{"formula": "Sc3HfAl4", "sg": "Pmma, #51", "xc": "DFT-r2SCAN", "distance to the convex hull [meV atom⁻¹]": 49, "crystal binding energy relative to isolated atoms [eV atom⁻¹]": 4.53, "electronic DOS g(EF) [per eV per atom]": 0.57, "band-structure Sommerfeld coefficient γ_band [mJ/(mol K²)]": 10.72, "D_calc [g/cm³]": 4.59, "formation energy with SOC [eV atom⁻¹]": -0.429}
{"formula": "Nb5W4Mn", "sg": "P4/mmm", "xc": "DFT-r2SCAN", "distance to the convex hull [meV atom⁻¹]": 50, "crystal binding energy relative to isolated atoms [eV atom⁻¹]": 6.73, "electronic DOS g(EF) [per eV per atom]": 0.64, "band-structure Sommerfeld coefficient γ_band [mJ/(mol K²)]": 15.0, "D_calc [g/cm³]": 12.58, "formation energy with SOC [eV atom⁻¹]": 0.007}